First-principles data

DFT-r2SCAN predicts that the 99Ru Mössbauer spectrum of RuTa2Zr2 in I4/mmm has an isomer shift against Ru metal (Ru) of -0.07 mm/s, a quadrupole coupling (Ru) of -0.37 mm/s, a field gradient Vzz (Ru) of -4.81 ×10²¹ V/m² and a field gradient's asymmetry (Ru) of 0.00.

DFT-r2SCAN gives the 99Ru Mössbauer spectrum of RhRuScTa in F-43m an isomer shift against Ru metal (Ru) of 0.02 mm/s and a quadrupole coupling (Ru) of 0.00 mm/s.

DFT-r2SCAN predicts that the 99Ru Mössbauer spectrum of La3RuCu in P-1 has an isomer shift against Ru metal (Ru) of 0.01 mm/s, a quadrupole coupling (Ru) of -1.02 mm/s, a field gradient Vzz (Ru) of -13.2 ×10²¹ V/m² and a field gradient's asymmetry (Ru) of 0.92.

DFT-r2SCAN predicts that the 99Ru Mössbauer spectrum of Al5Rh4Ru in P4/mmm has an isomer shift against Ru metal (Ru) of -0.41 mm/s, a quadrupole coupling (Ru) of 0.40 mm/s, a field gradient Vzz (Ru) of 5.18 ×10²¹ V/m² and a field gradient's asymmetry (Ru) of 0.00.